Computed values

r2SCAN+rVV10 predicts that Na2ZnNCl (P4/mmm) has a volume of the unit cell (5 atoms) of 85.95 Å³.
MACE-MPA-0+D3(BJ) (machine-learned potential) gives cubic CdZnSc₄O₈ (F-43m, #216) a volume of the unit cell of 700.5 Å³ and a number of formula units Z of 4.